Calculations on lithium vanadium fluoride (LiV₂F₆) (space group P312) with r2SCAN+U yield a unit cell volume of 98.64 Å³, a number of atoms in the cell of 9 and a volume per atom of 10.96 Å³.
With r²SCAN, we obtain for hafnium titanium nickel silicide (HfTi₂NiSi₄) (space group Pm) a volume of the unit cell (8 atoms) of 121.5 Å³ and a volume per atom of 15.19 Å³.
Calculations on the Y-Rh-Zn-Al compound Y₂Rh₂ZnAl (space group Ibam) with r²SCAN yield a unit cell volume of 462.2 Å³ and a number of formula units Z of 4.
Calculations on the Ag-Cu-Al compound Ag₂Cu₂Al (space group R3m) with EAM (force field) yield a conventional cell volume (hexagonal axes) of 227.2 Å³ and a number of atoms in the cell of 15.
Calculations on rock-salt GeS (space group Fm-3m) with PET-MAD-S 1.6 (machine-learned potential) yield a unit cell volume of 159.1 Å³ and a number of atoms in the cell of 8.
Calculations on AlZrZnSn (space group Pmmm) with GGA-PBEsol yield a unit cell volume (4 atoms) of 73.10 Å³.
With PET-OMAD-S (machine-learned potential), we obtain for zirconium iridium platinum silicide (Zr₂IrPtSi₂) (space group Pmn2₁) a volume of the conventional unit cell of 190.7 Å³ and a number of atoms in the cell of 12.
Calculations on the Y-Rh-Ir-In compound Y₃RhIr₂In₃ (space group P-62m) with r²SCAN yield a cell volume V of 190.2 Å³ and a number of atoms in the cell of 9.